{"formula": "WMoGe2Si2", "sg": "#12", "xc": "PBEsol", "conventional cell volume [Å³]": 169.1, "number of formula units Z": 2, "volume per atom [Å³]": 14.09}
{"formula": "Cs4K2Fe2O5", "sg": "#136", "xc": "PBE+U", "conventional cell volume [Å³]": 669.0, "number of atoms in the cell": 26}
{"formula": "AsSeI", "sg": "#11", "xc": "rVV10", "conventional cell volume [Å³]": 186.5, "number of formula units Z": 2, "volume per atom [Å³]": 31.09}
{"formula": "CuMnPtS4", "sg": "#74", "xc": "r2SCAN", "conventional cell volume [Å³]": 492.2, "number of atoms in the cell": 28, "volume per atom [Å³]": 17.58}